Computed values

Crystal, Space group, Method, Remark, Result
ZrSi3C2Ge2, P3m1, DFT-LDA, -, conventional cell volume 133.4 Å³; number of formula units Z 1; volume per atom 16.68 Å³
tetragonal Pd₉InSn₂, "P4/mmm, tetragonal", SevenNet-0 (machine-learned potential), -, volume of the conventional unit cell 198.8 Å³; number of atoms in the cell 12; volume per atom 16.57 Å³
tetragonal LiICl₄, "P4/n, tetragonal", r2SCAN+D4, -, unit cell volume (12 atoms) 316.9 Å³
white tin (Sn), -, GFN1-xTB (tight binding), -, unit cell volume (4 atoms) 88.91 Å³
TaAl5, P6322, DFT (PBE), -, cell volume 195.9 Å³; number of atoms in the cell 12; volume per atom 16.33 Å³
IrAlCu2, P4mm, PET-OMat-S (machine-learned potential), -, volume of the conventional unit cell 51.91 Å³; number of formula units Z 1
tetragonal Ca₂GeSiN₄, "I4̄, tetragonal", r2SCAN meta-GGA, -, unit cell volume (16 atoms) 200.6 Å³
monoclinic HfWO₄, "C2/m, monoclinic", r2SCAN meta-GGA, -, volume of the unit cell (24 atoms) 321.1 Å³
orthorhombic In₄PSb₃, "Pmm2, orthorhombic", DFT (PBEsol), -, unit cell volume (8 atoms) 257.0 Å³
rhombohedral Rb₂Sn₂O₃, "R3̄m, rhombohedral", r2SCAN meta-GGA, -, "unit-cell volume (hexagonal axes, Z = 3) 488.9 Å³"
cubic MgHfPtZn, "F4̄3m, cubic", PET-OMAD-S (machine-learned potential), -, volume of the unit cell 265.7 Å³; number of formula units Z 4
monoclinic Sn₂NbTe₆, "Pc, monoclinic", r2SCAN+rVV10, -, unit cell volume 2233 Å³; number of atoms in the cell 72
cubic fluorite SnO₂, -, SevenNet-l3i5 (machine-learned potential), -, unit cell volume 136.0 Å³; number of formula units Z 4; volume per atom 11.34 Å³
Pb3HgSSe3, Cm, SG4, -, volume of the unit cell 441.4 Å³; number of atoms in the cell 16
cubic Fe₃Rh, "Pm3̄m, cubic", HSE06 hybrid DFT, not the ground state, unit cell volume (4 atoms) 53.30 Å³; volume per atom 13.32 Å³
β-Ta, "P4₂/mnm, tetragonal", EAM (force field), -, unit cell volume (30 atoms) 547.4 Å³; volume per atom 18.25 Å³